First-principles data

1. NaNbS2 in #194: DFT (r2SCAN) rms vibrational amplitude of sodium along a single axis at T = 0 K 0.064 Å, rms vibrational amplitude of niobium along a single axis at T = 0 K 0.033 Å, rms vibrational amplitude of sulfur along a single axis at T = 0 K 0.046 Å
2. ScGa(BO3)2 in R-3: DFT (r2SCAN) rms vibrational amplitude of scandium along a single axis at T = 0 K 0.041 Å, rms vibrational amplitude of gallium along a single axis at T = 0 K 0.036 Å, rms vibrational amplitude of boron along a single axis at T = 0 K 0.050 Å, rms vibrational amplitude of oxygen along a single axis at T = 0 K 0.052 Å
3. BaSrZn2O2Se2 in #156: DFT (r2SCAN) rms vibrational amplitude of barium along a single axis at T = 0 K 0.039 Å, rms vibrational amplitude of strontium along a single axis at T = 0 K 0.043 Å, rms vibrational amplitude of zinc along a single axis at T = 0 K 0.048 Å, rms vibrational amplitude of oxygen along a single axis at T = 0 K 0.060 Å, rms vibrational amplitude of selenium along a single axis at T = 0 K 0.043 Å
4. BaCo2Sn2O7 in #12: r²SCAN+U rms vibrational amplitude of barium along a single axis at T = 0 K 0.036 Å, rms vibrational amplitude of cobalt along a single axis at T = 0 K 0.040 Å, rms vibrational amplitude of tin along a single axis at T = 0 K 0.029 Å, rms vibrational amplitude of oxygen along a single axis at T = 0 K 0.058 Å
5. Ti2ZnN MAX phase: DFT (r2SCAN) rms vibrational amplitude of titanium along a single axis at T = 0 K 0.038 Å, rms vibrational amplitude of zinc along a single axis at T = 0 K 0.049 Å, rms vibrational amplitude of nitrogen along a single axis at T = 0 K 0.049 Å
6. Ca2Ge7O16 in P-4b2: DFT (r2SCAN) rms vibrational amplitude of calcium along a single axis at T = 0 K 0.049 Å, rms vibrational amplitude of germanium along a single axis at T = 0 K 0.035 Å, rms vibrational amplitude of oxygen along a single axis at T = 0 K 0.055 Å
7. cubic antiperovskite Mg3SbN: DFT (r2SCAN) rms vibrational amplitude of magnesium along a single axis at T = 0 K 0.057 Å, rms vibrational amplitude of antimony along a single axis at T = 0 K 0.036 Å, rms vibrational amplitude of nitrogen along a single axis at T = 0 K 0.056 Å
8. GdTi2O5 in #55: r²SCAN+U rms vibrational amplitude of gadolinium along a single axis at T = 0 K 0.032 Å, rms vibrational amplitude of titanium along a single axis at T = 0 K 0.038 Å, rms vibrational amplitude of oxygen along a single axis at T = 0 K 0.057 Å
9. Ni5Ge3 in #15: DFT (r2SCAN) rms vibrational amplitude of nickel along a single axis at T = 0 K 0.044 Å, rms vibrational amplitude of germanium along a single axis at T = 0 K 0.041 Å
10. ordered Ba3As0.5P1.5 in #146: r²SCAN+rVV10 rms vibrational amplitude of barium along a single axis at T = 0 K 0.046 Å, rms vibrational amplitude of arsenic along a single axis at T = 0 K 0.052 Å, rms vibrational amplitude of phosphorus along a single axis at T = 0 K 0.061 Å
11. La2Cu2O2SeS in #99: DFT (r2SCAN) rms vibrational amplitude of lanthanum along a single axis at T = 0 K 0.033 Å, rms vibrational amplitude of copper along a single axis at T = 0 K 0.059 Å, rms vibrational amplitude of oxygen along a single axis at T = 0 K 0.056 Å, rms vibrational amplitude of selenium along a single axis at T = 0 K 0.043 Å, rms vibrational amplitude of sulfur along a single axis at T = 0 K 0.054 Å
12. BaErCuSe3 in #63: r²SCAN+rVV10 rms vibrational amplitude of barium along a single axis at T = 0 K 0.041 Å, rms vibrational amplitude of erbium along a single axis at T = 0 K 0.035 Å, rms vibrational amplitude of copper along a single axis at T = 0 K 0.052 Å, rms vibrational amplitude of selenium along a single axis at T = 0 K 0.042 Å